## Cr2Ca6N6H [R-3]
r2SCAN results
energy above hull: 0.0 meV/atom
cohesive energy: 4.46 eV/atom
density: 3.35 g/cm³

## Pt2PdCo [R3m]
r2SCAN results
site moments (Co): 2.29 μB
site moments (Pd): 0.33 μB

## amorphous AlSiOx (Al:Si = 66:34)
a learned potential results
density: 2.665 g/cm³
number density: 79.235 atoms/nm³
mean coordination of the cations: 4.260

## Sc4SbTe3 [Cmmm]
r2SCAN+rVV10 results
field gradient Vzz (Sb): 0.47 ×10²¹ V/m²
field gradient's asymmetry (Sb): 0.12
quadrupole coupling size (Sb): 6.23 MHz
highest NQR line (Sb): 1.86 MHz

## C32H34B2N4O4 [P-1]
HSE06 results
calculated band gap: 1.65 eV

## Li3Rh2NpSe6 [C2/m]
r2SCAN results
energy above hull: 41 meV/atom
cohesive energy: 4.05 eV/atom
density: 6.57 g/cm³
formation energy with spin-orbit coupling: -1.110 eV/atom

## Co4VTi3 [P4/mmm]
r2SCAN results
remark: metallic, and in good metals electrons carry most of the heat
bulk over shear modulus: 1.88
longitudinal sound speed: 6.55 km/s
transverse sound speed: 3.65 km/s
mean sound speed: 4.07 km/s
Debye temperature: 515 K
minimum lattice thermal conductivity: 1.4 W/(m K)

## PdPbRbF6 [Imma]
r2SCAN results
mean electron effective mass: 2.40 m_e

## amorphous YO (atomic ratio Y:O = 40:60), lutetium on the yttrium site
HSE06 results
remark: this method failed its lab check; a learned potential made the glass; the carrier often lies away from the defect
standard deviation over sites of the transition level above valence band (+1/0): 0.35 eV
standard deviation over sites of the transition level above valence band (0/-1): 0.11 eV

## AuCuCa2O4 [P4/mmm]
PBEsol results
lowest optical phonon at the zone centre (negative if imaginary): -119.4 cm⁻¹

## BiAg2CsS3 [P2_1/c], neutral bismuth vacancy
r2SCAN+rVV10 results
change of the net moment by a vacancy: 0.00 μB

## Sc5NCl8 [C2/m]
r2SCAN results
nearest neighbours (Sc–N): 2.17 Å
nearest neighbours (Sc–Cl): 2.53 Å

## LiTi2(PO4)3 [R-3c]
r2SCAN results
static dielectric constant: 15.1

## Mg2LiK3Ge2O8 [Pca2_1]
HSE06 results
calculated band gap: 5.26 eV

## Zn2Si2AsP3 [C2], lithium on the zinc site, in the growth that favours it most
r2SCAN with HSE06 band edges results
formation energy with Fermi level at valence band top (charge 0): 1.37 eV
formation energy with Fermi level at valence band top (charge -1): 1.40 eV

## Z-phase CrTaN [P4/nmm]
RPA@r2SCAN results
formation energy: -0.85 eV/atom